Calculated properties

* rhombohedral Hf8CN4 (R-3m): r2SCAN atomic volume 14 Å3/atom
* cubic TaCo (Pm-3m): LDA (remark: not the ground state; doubtful) atomic volume 13 Å3/atom